- C11H12N4S2 in P-1: r²SCAN+rVV10 electron effective mass 3.10 electron masses
- Li₈Ag in I4/mmm: r2SCAN magnetic moment 0.00 μB per atom
- Na2O in Fd-3m, +1% biaxial strain in the (111) plane: r²SCAN+D3(BJ)-ATM calculated smallest direct gap 1.513 eV
- NiRhRuO₆ in P3̄1c: r²SCAN+U shifted to the HSE06 gap refractive index at 589 nm (across c) 2.22, refractive index at 589 nm (along c) 2.48
- argutite (germanium dioxide), Hᵢ–Vac_{Ge} complex: HSE06 (remark: the host may rearrange around v_Ge–H_i(+1); v_Ge–H_i can rearrange into a lower defect; another spin is within 0.1 eV) net spin moment (charge +1) 0 μB
- beta-PbO2 in P42/mnm, -0.75% uniaxial strain along [100]: MACE-MPA-0 (machine-learned potential) lowest optical phonon at the zone centre (negative if imaginary) 65.80 cm⁻¹
- Sc₃Al₄ in Immm: r2SCAN mean Bader charge (Sc) 1.28 e, mean Bader charge (Al) -0.96 e
- Y₂MnAgC in P4/mmm: r2SCAN interband ε2 (0.5 eV) 42, interband ε2 (0.75 eV) 29, interband ε2 (1 eV) 22, interband ε2 (1.25 eV) 19, interband ε2 (1.5 eV) 12, interband ε2 (2 eV) 10
- PdAu4Ag3 in I4/mmm, +1.2% biaxial strain in the (001) plane: r²SCAN+D3(BJ)+SOC density of states within about 0.2 eV of the Fermi level 0.292 states/eV per atom, energy relative to the unstrained cell 1.454 meV/atom, mean in-plane stress, positive in tension 1.091 GPa
- Hf3NiAl2N in Fd-3m: r2SCAN plasma frequency 1.63 eV, rms Fermi velocity 2.75 ×10⁵ m/s, resistivity times mean free path 53.3 ×10⁻¹⁶ Ω m²
- Mn₃Ni₂ in P4/mmm: r2SCAN mean phonon frequency (Mn) 198 cm-1, mean phonon frequency (Ni) 196 cm-1
- LiAsI₄ in C2/c: r²SCAN+rVV10 nearest neighbours (As–I) 2.68 Å, nearest neighbours (Li–I) 2.89 Å